Compound; Symmetry; Case; Method; Result; experimental value
KNaH₂; P4/mmm; under +3% shear between [110] and [001]; BLYP+D3(BJ); lowest optical phonon at the zone centre (negative if imaginary) 74.21 cm⁻¹; -
MgGa₂GeN₄; I4̄; -; PET-OMAD-S (machine-learned potential); "lowest optical phonon at the zone centre (negative if imaginary) 194.9 cm⁻¹; mean lattice thermal conductivity at 300 K 71.36 W/(m K); lattice thermal conductivity across the c axis at 300 K 72.60 W/(m K); lattice thermal conductivity along the c axis at 300 K 68.87 W/(m K); mean lattice thermal conductivity at 300 K with a single isotope of each element 77.62 W/(m K)"; -
TiSiC2; R3m; -; PBEsol; "lowest optical phonon at the zone centre (negative if imaginary) 164.2 cm⁻¹; mean electronic relative permittivity 13.28; long-wavelength refractive index (mean over directions) 3.644"; -
α-yttrium dicarbide; -; under uniaxial strain of -1% in the [001] direction; PBEsol; "lowest optical phonon at the zone centre (negative if imaginary) 335.7 cm⁻¹; resistivity from phonons at 300 K (in the basal plane) 15.93 μΩ cm; resistivity from phonons at 300 K (along c) 8.903 μΩ cm; electron-phonon coupling constant λ 0.541; electrons' mean free path at 300 K 8.361 nm"; "unstrained YC2 (I4/mmm): resistivity = 30 μΩ cm; unstrained YC2 (tetragonal, I4/mmm): resistivity = 89 μΩ cm"
TaWCo₆; P6̄m2; -; EAM (force field); lowest optical phonon at the zone centre (negative if imaginary) 41.42 cm⁻¹; -
AlBP2; P-4m2; at 10 GPa; PBEsol; "lowest optical phonon at the zone centre (negative if imaginary) 151.7 cm⁻¹; mean lattice thermal conductivity at 300 K 97.12 W/(m K); lattice thermal conductivity across the c axis at 300 K 107.9 W/(m K); lattice thermal conductivity along the c axis at 300 K 75.59 W/(m K); mean lattice thermal conductivity at 300 K with a single isotope of each element 98.31 W/(m K)"; -
titanium(IV) oxide; R32; -; PBE; "lowest optical phonon at the zone centre (negative if imaginary) 58.93 cm⁻¹; mean electronic relative permittivity 3.066; long-wavelength refractive index (mean over directions) 1.751; birefringence (extraordinary less ordinary index) 0.088"; "TiO2 (phase not stated): refractive index = 2.71 (polymorph); TiO2 (rutile, P42/mnm): electronic permittivity = 7 (single crystal, direction not clearly stated), size of the birefringence = 0.287 (at 589 nm)"
RuAgCu₂; P3m1; -; SevenNet-0 (machine-learned potential); lowest optical phonon at the zone centre (negative if imaginary) 34.57 cm⁻¹; -
Zn2Pb; Fm-3m; -; PET-OMAD-S (machine-learned potential); lowest optical phonon at the zone centre (negative if imaginary) 99.64 cm⁻¹; -
LaCo₂B₂; I4/mmm; -; CHGNet 0.3.0 (machine-learned potential); lowest optical phonon at the zone centre (negative if imaginary) 76.90 cm⁻¹; -
cubic strontium difluoride; Fm3̄m; -; PBEsol+D3; lowest optical phonon at the zone centre (negative if imaginary) 226.5 cm⁻¹; -
Al₂TaRu₃; P4/mmm; -; PET-OMat-S (machine-learned potential); lowest optical phonon at the zone centre (negative if imaginary) 92.81 cm⁻¹; -